Computed values

According to DFT (LDA), NbS6TiV (Cm, monoclinic) (remark: doubtful: the smearing may have much effect on the result; another spin order may be lower) has a net moment of 0.53 μB/formula unit.
At the DFT (r2SCAN) level, SrCaHf2O6 (Pmc21) shows a net moment of 0.00 μB/formula unit.
At the DFT (PBE) level, FePd (P-6m2, hexagonal) (remark: another spin order may be lower) shows a net moment of 3.12 μB/formula unit.
At the DFT (PBE) level, CrNbP (Pnma, orthorhombic) shows a net moment of 1.44 μB/formula unit.
According to PBE0, BaPbF6 (R-3m) has a net moment of 0.00 μB/formula unit.
According to DFT (r2SCAN), HfO6Sr4 (R-3c, rhombohedral) has a net moment of 0.00 μB/formula unit.
According to DFT (r2SCAN), As3BaHg3Na2 (P-62m, hexagonal) has a net moment of 0.00 μB/formula unit.
According to HSE03, rutile VO2 (P42/mnm) has a net moment of 1.00 μB/formula unit.
At the DFT (r2SCAN) level, CePb2S6W (P4/mmm, tetragonal) (remark: doubtful) shows a net moment of 0.29 μB/formula unit.
According to DFT (PBE), Pb2I3Cl (R3) has a net moment of 0.00 μB/formula unit.
According to DFT (PBE), AlPdZr4 (I422, tetragonal) has a net moment of 0.00 μB/formula unit.
At the DFT (r2SCAN) level, Ni7Ir3 (C2/m) shows a net moment of 8.06 μB/formula unit.
According to PBEsol+SOC, PrRbSe2 (R-3m, rhombohedral) (remark: other calculations of this phase find no net moment) has a net moment of 1.95 μB/formula unit.
At the DFT (r2SCAN) level, NiRhAs (P4/nmm) shows a net moment of 0.00 μB/formula unit.
At the DFT (r2SCAN) level, Al7Ni3 (Im-3m, cubic) shows a net moment of 0.00 μB/formula unit.
According to DFT (r2SCAN), Ca5In2P6 (Pbam, orthorhombic) has a net moment of 0.00 μB/formula unit.
According to DFT (r2SCAN), O9Sc4Sr3 (R3, rhombohedral) has a net moment of 0.00 μB/formula unit.
At the DFT (PBEsol) level, FePt2Ni (P4/mmm) shows a net moment of 4.84 μB/formula unit.
At the r2SCAN+rVV10 level, LiSc2Po2Te2 (P-3m1) shows a net moment of 0.00 μB/formula unit.
At the r2SCAN+SOC level, Cl6Mn2Pb (P-31m, trigonal) (remark: other calculations of this phase find no net moment) shows a net moment of 10.00 μB/formula unit.
At the DFT (r2SCAN) level, NdThRu3Si3 (P4/nmm) (remark: 4f moments left out) shows a net moment of 0.00 μB/formula unit.
According to DFT (r2SCAN), AlN2Y (I-42d, tetragonal) has a net moment of 0.00 μB/formula unit.
According to DFT (r2SCAN), Fe4NO7Sr2 (Cc, monoclinic) has a net moment of 0.00 μB/formula unit.
At the DFT (r2SCAN) level, hexagonal Mn5Si3 shows a net moment of 14.02 μB/formula unit.
According to r2SCAN+U, O47W17 (P2/m, monoclinic) (remark: the magnetic order is undecided) has a net moment of 1.72 μB/formula unit.
According to r2SCAN+U, Ag2F15V2 (P-1, triclinic) has a net moment of 0.00 μB/formula unit.
At the DFT (r2SCAN) level, Sr4Ru3O10 (Cmce) shows a net moment of 6.00 μB/formula unit.
At the HSE06+D3 level, spinel S4Sc2Zn shows a net moment of 0.00 μB/formula unit.
At the DFT (PBE) level, B5Cr2Ti2W (R-3m, rhombohedral) shows a net moment of 0.16 μB/formula unit.
According to DFT (r2SCAN), AsMn2P (Pmmn, orthorhombic) has a net moment of 0.00 μB/formula unit.
At the DFT (PBE) level, CFe2Zn2 (Cmcm, orthorhombic) (remark: another spin order may be lower) shows a net moment of 1.59 μB/formula unit.
At the r2SCANh level, AgLiN2S2Ti2 (Pmm2, orthorhombic) shows a net moment of 0.00 μB/formula unit.